DFT results

Calculations on hexagonal TiOsP (space group P-62m) with PBEsol+SOC yield a plasma energy of 2.7 eV, a root mean square Fermi speed of 0.22 ×10⁶ m/s, a coupling weighted logarithmic mean phonon energy of 13 meV, a coupling weighted root mean square phonon energy of 19 meV, a lambda times mean square phonon energy of 440 meV² and a phonon energy below which half of lambda lies of 11 meV.
With GGA-PBEsol, we obtain for cubic CrIr3 (space group Pm-3m) a plasma energy (carriers by spin, majority) of 6.6 eV, a states at Fermi level (carriers by spin, majority) of 0.50 per eV per atom, an electron phonon coupling lambda (carriers by spin, majority) of 0.51, a transport electron phonon coupling (carriers by spin, majority) of 0.57, a plasma energy (carriers by spin, minority) of 3.9 eV and a states at Fermi level (carriers by spin, minority) of 0.18 per eV per atom.
With r²SCAN, we obtain for orthorhombic La2Mg4RuAg (space group Amm2) a plasma energy of 3.1 eV, a root mean square Fermi speed of 0.35 ×10⁶ m/s, a states of both spins at Fermi level of 0.75 per eV per atom, an electron phonon coupling lambda of 0.48, a transport electron phonon coupling of 0.49 and a phonon energy below which half of the transport coupling lies of 9.7 meV.
With r²SCAN, we obtain for orthorhombic ZrTiN (space group Pmmn) a plasma energy of 3.9 eV, a root mean square Fermi speed of 0.38 ×10⁶ m/s, a states of both spins at Fermi level of 0.59 per eV per atom, an electron phonon coupling lambda of 0.58, a transport electron phonon coupling of 0.60 and a phonon energy below which half of the transport coupling lies of 20 meV.
Calculations on cubic Ni2Zn3Si (space group Fd-3m) with r²SCAN yield a plasma energy of 4.9 eV, a root mean square Fermi speed of 0.63 ×10⁶ m/s, a coupling weighted logarithmic mean phonon energy of 19 meV, a coupling weighted root mean square phonon energy of 23 meV, a lambda times mean square phonon energy of 150 meV² and a phonon energy below which half of lambda lies of 18 meV.
With GGA-PBEsol, we obtain for tetragonal FePd6Cu (space group P4/mmm) a plasma energy (carriers by spin, majority) of 4.9 eV, a states at Fermi level (carriers by spin, majority) of 0.40 per eV per atom, an electron phonon coupling lambda (carriers by spin, majority) of 0.19, a transport electron phonon coupling (carriers by spin, majority) of 0.18, a plasma energy (carriers by spin, minority) of 3.1 eV and a states at Fermi level (carriers by spin, minority) of 0.68 per eV per atom.
With r²SCAN, we obtain for Ta2Se (space group P4/nmm) a plasma energy (a) of 3.1 eV and a plasma energy (c) of 1.7 eV.
With r²SCAN, we obtain for orthorhombic LaMg2Pd (space group Cmcm) a plasma energy of 3.2 eV, a root mean square Fermi speed of 0.40 ×10⁶ m/s, a states of both spins at Fermi level of 0.57 per eV per atom, an electron phonon coupling lambda of 0.40, a transport electron phonon coupling of 0.42 and a phonon energy below which half of the transport coupling lies of 9.7 meV.
With GGA-PBEsol, we obtain for Rh2MnSb (space group I4/mmm) a plasma energy (carriers by spin, majority) of 4.0 eV, a states at Fermi level (carriers by spin, majority) of 0.19 per eV per atom, an electron phonon coupling lambda (carriers by spin, majority) of 0.23, a transport electron phonon coupling (carriers by spin, majority) of 0.28, a plasma energy (carriers by spin, minority) of 2.4 eV and a states at Fermi level (carriers by spin, minority) of 0.14 per eV per atom.
Calculations on hexagonal ScAl3 (space group P63/mmc) with r²SCAN yield a plasma energy of 4.3 eV, a root mean square Fermi speed of 0.72 ×10⁶ m/s, a coupling weighted logarithmic mean phonon energy of 28 meV, a coupling weighted root mean square phonon energy of 31 meV, a lambda times mean square phonon energy of 190 meV² and a phonon energy below which half of lambda lies of 30 meV.
Calculations on cubic Y3GaN (space group Pm-3m) with r²SCAN yield a plasma energy of 3.2 eV, a root mean square Fermi speed of 0.48 ×10⁶ m/s, a coupling weighted logarithmic mean phonon energy of 19 meV, a coupling weighted root mean square phonon energy of 27 meV, a lambda times mean square phonon energy of 170 meV² and a phonon energy below which half of lambda lies of 18 meV.
With r²SCAN, we obtain for LaMg2Ni (space group Cmcm) a plasma energy of 3.2 eV, a root mean square Fermi speed of 0.36 ×10⁶ m/s, a states of both spins at Fermi level of 0.68 per eV per atom, an electron phonon coupling lambda of 0.53, a transport electron phonon coupling of 0.56 and a phonon energy below which half of the transport coupling lies of 9.2 meV.